[r²SCAN] Mg2RuSi (P63/mmc), Mössbauer signal from 99Ru nuclei: isomer shift against Ru metal (Ru) = -0.17 mm/s, quadrupole coupling (Ru) = -0.49 mm/s, field gradient Vzz (Ru) = -6.32 ×10²¹ V/m², field gradient's asymmetry (Ru) = 0.00
[r²SCAN] Zr2MnRu (Fm-3m), Mössbauer signal from 99Ru nuclei: isomer shift against Ru metal (Ru) = 0.12 mm/s, quadrupole coupling (Ru) = 0.00 mm/s
[r²SCAN] LaRuGa (Pnma), Mössbauer signal from 99Ru nuclei: isomer shift against Ru metal (Ru) = -0.32 mm/s, quadrupole coupling (Ru) = 0.74 mm/s, field gradient Vzz (Ru) = 9.52 ×10²¹ V/m², field gradient's asymmetry (Ru) = 0.36